With r2SCAN, we obtain for YGe (space group #141) an average interband contribution to Im(ε) in the 800–2500 nm range of 21.

Calculations on Ba3SrSi8O8N8 (space group P1) with r2SCAN (remark: signs depend on the cell's orientation) yield a piezoelectric stress constant (e31) of -0.02 C m⁻², a piezoelectric stress constant (e32) of 0.13 C m⁻², a piezoelectric stress constant (e33) of -0.04 C m⁻², a piezoelectric stress constant (e34) of 0.05 C m⁻², a piezoelectric stress constant (e35) of -0.04 C m⁻² and a piezoelectric stress constant (e36) of 0.00 C m⁻².

With r2SCAN, we obtain for CsNpF₆ (space group #148) an n-type DOS effective mass of 36 m_e, an effective density of states for electrons at T = 300 K of 5.5e+21 cm^-3, a separation between the lowest conduction band and the next one of the same spin of 0.00 eV, a spin splitting between the conduction band edges of 0.47 eV, a m*_DOS,h of 27 m_e and a valence-band effective DOS at 300 K of 3.5e+21 cm^-3.

With r2SCAN, we obtain for Cu3Al (space group R-3m) a CIELAB lightness L* of 78, a CIELAB a* of 15, a b* coordinate in CIELAB colour space of 12 and a chroma C* of 19.

With HSE06+D3, we obtain for Pb₃CdBr₈ (space group #186) a mean atomic volume of 34 Å³/atom.

Calculations on γ-sodium ferrite with r2SCAN+U yield a calculated VBM–CBM gap of 3.5 eV.

Calculations on a (01-18)-oriented CsAu₃ surface (space group #166) with r2SCAN+rVV10 yield a surface energy σ of 0.6 J/m².

Calculations on molybdenum dinitride (MoN₂) (space group #187) (ε_biax = -1% in the (0001) plane) with B1WC yield a calculated VBM–CBM gap of 1.9 eV.